Computed values

We ran r2SCAN+U on Ca₂VP₃O₁₁ (space group P2₁/c) and found that its electric field gradient V_zz at V is -6.92 ×10²¹ V/m², its (V_xx − V_yy)/V_zz at the V site is 0.09, its abs(C_Q) for V is 8.70 MHz and its highest zero-field quadrupole resonance frequency of the V nuclei is 1.86 MHz.